Simulation summary

Q: What does r²SCAN give for Zr2C (P42/mnm)?
A: The hull distance is 70 meV/atom, the atomization energy per atom is 7.00 eV per atom, the Fermi-level density of states is 0.65 per eV per atom, the unrenormalized Sommerfeld coefficient γ0 is 4.59 mJ/(mol K²) and the crystallographic density Dx is 6.26 g/cm³.

Task: estimate the r²SCAN result for Co8Nb3Hf (R3m).
Answer: hull distance 42 meV/atom, atomization energy per atom 5.40 eV per atom, Fermi-level density of states 0.70 per eV per atom, unrenormalized Sommerfeld coefficient γ0 19.9 mJ/(mol K²), crystallographic density Dx 9.78 g/cm³ and energy of formation including the spin-orbit interaction -0.109 eV per atom

Task: estimate the r²SCAN result for Ir5Ta3 (Cmmm).
Answer: hull distance 49 meV/atom, atomization energy per atom 8.09 eV per atom, Fermi-level density of states 0.56 per eV per atom, unrenormalized Sommerfeld coefficient γ0 10.56 mJ/(mol K²), crystallographic density Dx 20.23 g/cm³ and energy of formation including the spin-orbit interaction -0.661 eV per atom

Q: What does r2SCAN+rVV10 give for Ba4AcS5 (I4/m)?
A: The hull distance is 6 meV/atom, the atomization energy per atom is 5.24 eV per atom, the Fermi-level density of states is 0.25 per eV per atom, the unrenormalized Sommerfeld coefficient γ0 is 5.8 mJ/(mol K²), the crystallographic density Dx is 4.96 g/cm³ and the energy of formation including the spin-orbit interaction is -2.426 eV per atom.

Q: What does r²SCAN give for Zn2Au5Mg (Fmm2)?
A: The hull distance is 56 meV/atom, the atomization energy per atom is 2.99 eV per atom, the Fermi-level density of states is 0.28 per eV per atom, the unrenormalized Sommerfeld coefficient γ0 is 5.28 mJ/(mol K²), the crystallographic density Dx is 14.26 g/cm³ and the energy of formation including the spin-orbit interaction is -0.275 eV per atom.

Q: What does r²SCAN give for CaB2C2 (P4/mbm)?
A: The hull distance is 22 meV/atom, the atomization energy per atom is 6.35 eV per atom, the Fermi-level density of states is 0.11 per eV per atom, the unrenormalized Sommerfeld coefficient γ0 is 1.30 mJ/(mol K²) and the crystallographic density Dx is 2.67 g/cm³.

Q: What does r²SCAN give for MoWNb (I4mm)?
A: The hull distance is 14 meV/atom, the atomization energy per atom is 6.77 eV per atom, the Fermi-level density of states is 0.37 per eV per atom, the unrenormalized Sommerfeld coefficient γ0 is 2.58 mJ/(mol K²), the crystallographic density Dx is 12.55 g/cm³ and the energy of formation including the spin-orbit interaction is -0.083 eV per atom.

Task: estimate the r²SCAN result for Ag2Sn (I4/mmm).
Answer: hull distance 83 meV/atom, atomization energy per atom 2.92 eV per atom, Fermi-level density of states 0.31 per eV per atom, unrenormalized Sommerfeld coefficient γ0 2.22 mJ/(mol K²), crystallographic density Dx 9.29 g/cm³ and energy of formation including the spin-orbit interaction 0.085 eV per atom